Simulation summary

trigonal TiMoTaSe6 (P3m1, #156)
functional: vdW-DF3-opt2
unit cell volume (Z = 1): 188.1 Å³

cubic Ca12Ni6In (Im-3, #204)
functional: DFT-r2SCAN
unit cell volume: 1027 Å³
number of atoms in the cell: 38
volume per atom: 27.02 Å³

Ga4AlAs2PSb2 (Cm)
functional: PET-OMAD-S+D3(BJ) (machine-learned potential)
unit cell volume: 470.1 Å³
number of formula units Z: 2
volume per atom: 23.50 Å³

monoclinic GaB5Sb3As3 (Cm, #8)
functional: DFT-PBE
unit cell volume (Z = 2): 421.3 Å³